rev-vdW-DF2 gives corundum-type Mg4Ta2O9 (P-3c1) a calculated band gap of 4.28 eV. r²SCAN gives the (100) facet of Zn2SnSiN4 (Pc, monoclinic) a surface energy of 1.88 J/m2. HSE06 gives Al3BiTe2 (I4/mmm, tetragonal) a density of states within about 0.2 eV of the Fermi level of 0.264 states/eV per atom. PBEsol gives Cs2FeCdC6N6 (Fm-3m, cubic) (under an applied pressure of 2 GPa) a lowest optical phonon at the zone centre (negative if imaginary) of -90.85 cm⁻¹. HSE06 predicts that a S antisite on the Zn site (S_Zn) in ordered Mg0.75Zn0.25S (P-43m, cubic) has a transition level above valence band (0/-1) of 2.35 eV, a transition level below conduction band (0/-1) of 1.75 eV, a transition level above valence band (-1/-2) of 2.64 eV and a transition level below conduction band (-1/-2) of 1.46 eV. r²SCAN gives the (10-10) facet of InZr4N3 (P6_3/mmc, hexagonal) a work function of 3.11 eV. r²SCAN gives the (110) facet of CoPd2Se2 (Ibam, orthorhombic) (outermost layer half a plane of Pd, subsurface Se) a moment within spheres of topmost atoms (Co) of 1.75 μB. r²SCAN+U predicts that CaMnRuO6 (P312, trigonal) has a mean phonon frequency of 365 cm-1, a Debye temperature of the mean phonon frequency of 699 K, a zero point energy of 67.8 meV/atom and an isochoric specific heat at 298 K of 0.582 J/(g K).